LaIn2 (space group P6_3/mmc, no. 194) by r²SCAN (remark: doubtful) → N(E) within ~0.2 eV of EF 0.551 states/eV per atom